Calculated properties

| formula | symmetry | theory | result |
|---|---|---|---|
| Au1 Pt1 | No. 187 | r2SCAN | cell volume 32.86 Å³; number of atoms in the cell 2 |
| enargite (Cu$_3$AsS$_4$) | - | r2SCAN | volume of the unit cell (16 atoms) 289.2 Å³ |
| Au5 Sr1 | No. 216 | HSE06 | conventional cell volume (Z = 4) 495.4 Å³ |
| Na2CaHg | P4mm | r2SCAN | unit cell volume (Z = 3) 384.0 Å³ |
| body-centered tetragonal In | - | vdW-DF-C09 | unit-cell volume (2 atoms) 52.81 Å³ |
| B1 Ti1 W1 | No. 63 | optB86b-vdW | cell volume 146.3 Å³; number of formula units Z 4 |
| Cu1 H2 Rb1 | No. 166 | r2SCAN | volume of the unit cell (hexagonal axes) 287.5 Å³; number of formula units Z 3 |
| Cd1 Hg1 S1 Te1 | No. 160 | PET-OMat-S (machine-learned potential) | unit-cell volume (hexagonal axes) 378.9 Å³; number of formula units Z 3 |